Computed values

Task: estimate the r2SCAN meta-GGA result for Li7CmO6 [P1].
Answer: electron effective mass 5.90 m_0